First-principles data

Formula	Space group	Functional	Result
CaO$_{10}$Sn$_4$Sr	P1	rigid-ion Morse (force field)	unit cell volume 215.1 Å³; number of formula units Z 1
S$_2$Se$_3$Sn$_6$	C2/m	DFT (PBEsol)	volume of the conventional unit cell (Z = 2) 553.7 Å³
CNV$_4$	C2/m	DFT (PBEsol)	volume of the unit cell 125.0 Å³; number of atoms in the cell 12
GeTe	Pnma	DFT (PBE)	conventional cell volume (8 atoms) 220.8 Å³
ordered Ba$_{0.5}$Ca$_{0.5}$Se	R-3m	DFT (PBEsol)	cell volume (hexagonal axes, 12 atoms) 359.4 Å³; volume per atom 29.95 Å³
AsGa	-	DFT (PBEsol)	unit cell volume 185.9 Å³; number of formula units Z 4
CuLiO$_4$Sr$_2$	P4/mmm	HSEsol	cell volume V 101.4 Å³; number of formula units Z 1
K2NaYF6	Fm-3m	DFT (PBE)	unit cell volume 701.4 Å³; number of atoms in the cell 40
alpha-O$_6$SrTa$_2$	-	optB86b-vdW	unit cell volume 475.6 Å³; number of formula units Z 4; volume per atom 13.21 Å³
AgLiO$_4$SiZn	Pc	HSE06 hybrid DFT	unit cell volume (Z = 2) 186.6 Å³
BC$_8$N	R3m	DFT (PBE)	unit cell volume (hexagonal axes, 30 atoms) 173.1 Å³; volume per atom 5.770 Å³
BaIrNiCu	R3m	DFT-LDA	cell volume V (hexagonal axes) 238.3 Å³; number of atoms in the cell 12
Bi$_4$Gd$_3$LaPt$_4$	P-43m	DFT (PBE)	unit-cell volume 319.9 Å³; number of atoms in the cell 12
orthorhombic Br$_3$CsPb	Pnma	DFT (PBEsol)	volume of the unit cell (20 atoms) 734.0 Å³
C$_7$Si$_6$Sn	I-4m2	DFT (PBE)	unit-cell volume 314.5 Å³; number of atoms in the cell 28
YScGa6	P-6m2	r2SCAN meta-GGA	unit-cell volume 145.8 Å³; number of formula units Z 1